formula  symmetry  system  functional  remark  result
Mg2O6TcTi  #146  -  r²SCAN+U  -  volume 10 Å³/atom
MgMn19O20  #12  -  r²SCAN+U  the magnetic order is undecided  largest atomic moment 4.28 μB; magnetisation 0.40 T; lead of parallel spins over the best other order -64 meV per magnetic atom
barium metasilicate  #4  -  DD-r²SCANH with spin-orbit coupling  -  excess of the least direct gap over the band gap by DD-r2SCANH 0.33 eV
ordered Sn0.25Si0.75O2  #12  -1% biaxial strain in the (010) plane  PBEsol  without LO-TO splitting  highest zone-center phonon 890 cm-1